Calculated properties

Calculations on tetragonal AuSmSb2 (P4/nmm) with DFT-r2SCAN yield a critical temperature Tc (Coulomb pseudopotential μ* = 0.10, 4f moments excluded) of 1.2 K and a critical temperature Tc (Coulomb pseudopotential μ* = 0.16, 4f moments excluded) of 0.35 K.